First-principles data

compound; symmetry; case; theory; result; experimental value
rhombohedral Na2Zn3ScF12; No. 166; -; DFT-r2SCAN; "energy above hull 62 meV/atom; cohesive energy 4.04 eV/atom; states at Fermi level 0.18 per eV per atom; unenhanced Sommerfeld coefficient 7.4 mJ/(mol K²); density 2.99 g/cm³"; -
TaNb; Fd-3m; -; PET-OMAD-S (machine-learned potential); "lowest optical phonon at the zone centre (negative if imaginary) 113.0 cm⁻¹; mean linear thermal expansion coefficient at 300 K 7.931 10⁻⁶/K; mean Grüneisen parameter at 300 K 1.680; heat capacity at constant pressure at 300 K 48.94 J/(mol K); entropy at 298.15 K 81.06 J/(mol K)"; -
MgGa6Sn; P4/mmm; -; DFT-r2SCAN; "energy above hull 154 meV/atom; cohesive energy 2.66 eV/atom; states at Fermi level 0.37 per eV per atom; unenhanced Sommerfeld coefficient 6.88 mJ/(mol K²); density 6.06 g/cm³; formation energy with spin-orbit coupling 0.095 eV/atom"; -
monoclinic LiGdGe30Te24Se8; No. 8; element: Li; a learned potential, harmonic, on a structure that the potential relaxed and DFT didn't; "ratio of the lowest phonon gap's upper edge to its lower (1 if there is no gap) by a learned potential 1.18; zero-point energy by a learned potential 20.4 meV per atom; vibrational entropy at 298 K by a learned potential 2784 J/(mol K); mean frequency of Li's vibrations by a learned potential 207 cm⁻¹; root-mean-square displacement of Li along one axis at 298 K by a learned potential 0.210 Å"; -
cubic TaFe4Al; No. 216; -; DFT-r2SCAN; "energy above hull 47 meV/atom; cohesive energy 5.18 eV/atom; states at Fermi level 0.52 per eV per atom; unenhanced Sommerfeld coefficient 7.32 mJ/(mol K²); density 9.27 g/cm³; formation energy with spin-orbit coupling -0.147 eV/atom"; -
rhombohedral Ca4S3; No. 166; -; r2SCAN+rVV10; "energy above hull 43 meV/atom; cohesive energy 4.67 eV/atom; states at Fermi level 0.18 per eV per atom; unenhanced Sommerfeld coefficient 2.94 mJ/(mol K²); density 2.36 g/cm³"; -
orthorhombic Bi3GaS6; No. 36; -; r2SCAN+rVV10; "isochoric heat capacity (50 K) 87 J/(mol K); isochoric heat capacity (100 K) 158 J/(mol K); isochoric heat capacity (200 K) 216 J/(mol K); isochoric heat capacity (298 K) 233 J/(mol K); isochoric heat capacity (600 K) 245 J/(mol K); isochoric heat capacity (1000 K) 248 J/(mol K)"; -
monoclinic V2Se3; No. 8; -; PBEsol+DMFT; electronic heat capacity coefficient γ 11.370 mJ/(mol K²); -
CsCl-type CaPd; Pm-3m; -; DFT-PBEsol; "mean linear thermal expansion coefficient at 300 K 18.34 10⁻⁶/K; mean Grüneisen parameter at 300 K 1.794; heat capacity at constant pressure at 300 K 50.08 J/(mol K); entropy at 298.15 K 84.04 J/(mol K)"; -
Sr3Ga2N4; Pnna; -; DFT-r2SCAN; "vibrational entropy (50 K) 20.7 J/(mol K); vibrational entropy (100 K) 68.4 J/(mol K); vibrational entropy (200 K) 157.5 J/(mol K); vibrational entropy (298 K) 225.9 J/(mol K); vibrational entropy (600 K) 368.1 J/(mol K); vibrational entropy (1000 K) 478.8 J/(mol K)"; -
D022 NbAl3; I4/mmm; -; DFT-PBEsol; "lowest optical phonon at the zone centre (negative if imaginary) 173.6 cm⁻¹; mean linear thermal expansion coefficient at 300 K 8.753 10⁻⁶/K; thermal expansion coefficient across the c axis at 300 K 8.187 10⁻⁶/K; thermal expansion coefficient along the c axis at 300 K 9.886 10⁻⁶/K; mean Grüneisen parameter at 300 K 1.513; heat capacity at constant pressure at 300 K 88.48 J/(mol K)"; -
hexagonal AlB2; No. 191; -; first-order quasi-harmonic phonons in HSE06 (with r2SCAN's k-mesh correction); "mean linear thermal expansion at 300 K by HSE06 9.4 10⁻⁶/K; mean linear thermal expansion from 300 to 1000 K by HSE06 11.9 10⁻⁶/K; mean Grüneisen parameter at 300 K by HSE06 1.68; thermal pressure coefficient at 300 K by HSE06 5.16 MPa/K; Reuss bulk modulus at 300 K by HSE06 181.0 GPa; heat capacity at constant pressure at 300 K by HSE06 48.3 J/(mol K)"; bulk modulus 170 GPa, heat capacity 43.64 J/(mol K) (AlB2 type)
tetragonal Sc5Ir4Zn; No. 123; -; DFT-r2SCAN; "energy above hull 2 meV/atom; cohesive energy 6.01 eV/atom; states at Fermi level 0.21 per eV per atom; unenhanced Sommerfeld coefficient 5.0 mJ/(mol K²); density 10.4 g/cm³; formation energy with spin-orbit coupling -0.982 eV/atom"; -
tetragonal KPN2; No. 122; -; a learned potential, harmonic, at constant volume, without any electrons' part, on a structure that the potential relaxed and DFT didn't; harmonic heat capacity at 298 K by a learned potential 65.6 J/(mol K); -
CoNi; P-6m2; -; PBEsol+DMFT; electronic heat capacity coefficient γ 37.30 mJ/(mol K²); -
Rb6Sn5I6F10; C2/m; -; r2SCAN+rVV10; "isochoric heat capacity (50 K) 346 J/(mol K); isochoric heat capacity (100 K) 494 J/(mol K); isochoric heat capacity (200 K) 599 J/(mol K); isochoric heat capacity (298 K) 634 J/(mol K); isochoric heat capacity (600 K) 664 J/(mol K); isochoric heat capacity (1000 K) 670 J/(mol K)"; -